When Ni3Cu4Au2 in C2/m is calculated with r2SCAN meta-GGA, the volume is 12.5 Å³ per atom.

When Co2Cu5 in R-3m is calculated with optPBE-vdW, the volume is 11.8 Å³ per atom.

We ran r2SCAN meta-GGA on Ba2MgPt3Ge4 in P-4m2 and found that its volume is 21.5 Å³ per atom.

When Cu2TeI6 in R-3 is calculated with BEEF-vdW, the volume is 41.0 Å³ per atom.

When Rb2MoCl4Br2 in I4/mmm is calculated with r2SCAN meta-GGA, the volume is 30.2 Å³ per atom.

We ran r2SCAN meta-GGA on Ca2MgPd3Sn4 in P-4m2 and found that its volume is 22.9 Å³ per atom.

When HfZnAl in P63/mmc is calculated with r2SCAN meta-GGA, the volume is 16.9 Å³ per atom.

We ran r2SCAN meta-GGA on PdAg4Zn5 in P4/mmm and found that its volume is 15.2 Å³ per atom.

When CrN2 in P63/mmc is calculated with HSE06 hybrid DFT, the volume is 7.6 Å³ per atom.

We ran rVV10 on NdAlGe in I41md and found that its volume is 22.8 Å³ per atom.

We ran r2SCAN+rVV10 on Ca3SbAs in Cmce and found that its volume is 29.6 Å³ per atom.

When YMn3Ga9 in C2/m is calculated with DFT (PBEsol), the volume is 15.0 Å³ per atom.